Simulation summary

We ran r2SCAN meta-GGA on monoclinic W2NiPt3 (space group P21/m) and found that its G is 132 GPa and its Young's modulus is 345 GPa. We ran r2SCAN meta-GGA on orthorhombic TiNb12Al3 (space group Pmmm) and found that its G is 52.2 GPa, its Young's modulus is 142 GPa, its Poisson's coefficient ν is 0.36, its mass density is 7.36 g/cm^3, its hydrostatic bulk modulus is 166 GPa and its universal anisotropy index A^U is 0.36.